Simulation summary

We ran r2SCAN meta-GGA on Ti4Cr2Ge5 (Ibam) and found that its magnetic moment per formula unit is 0.00 μB.

We ran r2SCAN meta-GGA on double perovskite barium holmium niobate (remark: 4f moments left out) and found that its magnetic moment per formula unit is 0.00 μB.

When BaSrFeTaO6 (F-43m) is calculated with DFT (PBEsol) (remark: not the ground state), the magnetic moment per formula unit is 4.93 μB.

We ran DFT (PBEsol) on Co2GeSi (Pmn21) (remark: another spin order may be lower) and found that its magnetic moment per formula unit is 0.53 μB.

We ran r2SCAN+rVV10 on Sn3GeS4 (R3) and found that its magnetic moment per formula unit is 0.00 μB.

When Ir8Pd3Hg3CdGa3Al6 (Pmm2) is calculated with r2SCAN meta-GGA, the magnetic moment per formula unit is 0.00 μB.

When SrY2Fe2O7 (P42/mnm) is calculated with r2SCAN+U, the magnetic moment per formula unit is 0.00 μB.

When CrCoAlB2 (Amm2) is calculated with r2SCAN meta-GGA, the magnetic moment per formula unit is 0.00 μB.